hybrid DFT (HSE06) predicts that Co4Ni2Al3In3 (I4/mmm) (remark: another spin order may be lower) has a magnetic moment of 5.60 μB/formula unit.